Calculated properties

DFT (PBEsol) predicts that Heusler ZrCu2Al (Fm-3m) has a formation energy of -0.38 eV/atom.
DFT (r2SCAN) predicts that U$_2$Pt$_5$In$_4$ (P$\bar{3}$m1, #164) (nonmagnetic calculation) has a formation energy of -0.53 eV/atom.
r2SCAN+rVV10 predicts that NaAg6Te4 (I4/mmm) has a formation energy of -0.18 eV/atom.
hybrid DFT (HSE06) gives KTlTe$_2$ (I4/mcm, #140) a formation energy of -0.62 eV/atom.
PET-MAD-S 1.6 (machine-learned potential) gives ScInAl$_2$N$_4$ (R3m, #160) a formation energy of -1.17 eV/atom.
DFT (r2SCAN) predicts that K2MgSiS4 (C2) has a formation energy of -1.36 eV/atom.
DFT (r2SCAN) predicts that CsAu$_2$Tl (Fm$\bar{3}$m, #225) has a formation energy of -0.01 eV/atom.
DFT (PBEsol) predicts that Li$_2$AuGe (F$\bar{4}$3m, #216) has a formation energy of -0.51 eV/atom.
DFT (PBEsol) gives LiAu$_5$ (F$\bar{4}$3m, #216) a formation energy of -0.10 eV/atom.
DFT (r2SCAN) gives Tc$_2$Be (I4/mmm, #139) a formation energy of -0.20 eV/atom.
DFT (r2SCAN) predicts that Na$_3$Sc(BO$_3$)$_2$ (Pnnm, #58) has a formation energy of -2.66 eV/atom.
DFT (r2SCAN) predicts that Ta$_2$NiP (Amm2, #38) has a formation energy of -0.73 eV/atom.
DFT (r2SCAN) gives Pd$_5$TlAl$_2$ (P4/mmm, #123) a formation energy of -0.66 eV/atom.
r2SCAN+U+rVV10 gives MgNiO$_2$ (P4/mmm, #123) a formation energy of -2.16 eV/atom.
DFT (r2SCAN) gives yttrium sulfofluoride (R$\bar{3}$m, #166) a formation energy of -3.32 eV/atom.
DFT (r2SCAN) predicts that NiZnAs (F$\bar{4}$3m, #216) has a formation energy of -0.26 eV/atom.
DFT (r2SCAN) gives La$_2$PO$_2$ (P$\bar{1}$, #2) a formation energy of -2.95 eV/atom.
r2SCAN+rVV10 predicts that RbGeTaS5 (P-1) has a formation energy of -1.01 eV/atom.
DFT (PBE) predicts that NbVOCl5 (Cc) has a formation energy of -1.52 eV/atom.
DFT (r2SCAN) predicts that DyPd2Tl (Fm-3m) has a formation energy of -0.71 eV/atom.
DFT (PBEsol) predicts that LiCaPd$_2$H$_6$ (Fm$\bar{3}$m, #225) has a formation energy of -0.49 eV/atom.
r2SCAN+rVV10 predicts that rubidium monouranate (I4/mmm, #139) has a formation energy of -2.87 eV/atom. Experimentally, it has a formation enthalpy of -452 kcal/mol (298 K, solution-reaction calorimetry).
r2SCAN+rVV10 predicts that TiSiSe (P4/nmm) has a formation energy of -0.97 eV/atom.
DFT (PBEsol) predicts that Ti$_2$Zr$_3$N$_5$ (Immm, #71) has a formation energy of -1.91 eV/atom.
DFT (r2SCAN) predicts that Li$_2$CaPt$_2$ (I4/mmm, #139) has a formation energy of -0.60 eV/atom.
DFT (r2SCAN) predicts that Sr$_2$Cu$_2$SnSe$_4$ (R$\bar{3}$m, #166) has a formation energy of -1.13 eV/atom.
DFT (r2SCAN) predicts that KCuH2 (I4/mcm) has a formation energy of -0.07 eV/atom.
r2SCAN+rVV10 gives Be(N$_3$)Cl (C2/m, #12) a formation energy of -0.43 eV/atom.
MACE-MPA-0 (machine-learned potential) predicts that rubidium hyperoxide (I4/mmm, #139) has a formation energy of -1.03 eV/atom. As measured, RbO2 (CaC2 type, I4/mmm) has a formation enthalpy of -288 kJ/mol.
r2SCAN+rVV10 gives Rb$_2$K$_2$O(O$_2$) (C2/m, #12) a formation energy of -1.15 eV/atom.
DFT (r2SCAN) predicts that EuMgAsF (P4/nmm) has a formation energy of -2.23 eV/atom.
DFT (r2SCAN) gives Ca$_2$MnReO$_6$ (R3, #146) a formation energy of -2.48 eV/atom.